Crystal	Symmetry	System	Theory	S (900 K, doping 1e+18 cm⁻³) [uV/K]	S (900 K, doping 1e+19 cm⁻³) [uV/K]	S (900 K, doping 1e+20 cm⁻³) [uV/K]	S (900 K, doping 1e+21 cm⁻³) [uV/K]
Li2O	Fm-3m	electrons	r2SCAN + SOC	-652	-454	-260	-100
YCuSnSe2S	Cmcm	holes	r2SCAN + SOC	740	548	354	174